At the harmonic phonons in HSE06 (as a correction to r2SCAN's) level, Li5NpO6 (P3112) (element: Np) shows a lowest ω_opt(Γ) from HSE06 (< 0 if imaginary) of 55 1/cm, a highest Γ-point phonon frequency without LO-TO splitting (HSE06) of 774 1/cm, a phonon ω_min over cell-doubling q (HSE06, < 0 if imaginary) of 30 1/cm, a HSE06 most negative phonon frequency (0 if no imaginary modes) of 0 1/cm, a maximum phonon frequency (HSE06) of 781 1/cm and a mean phonon wavenumber at the HSE06 level of 347 1/cm.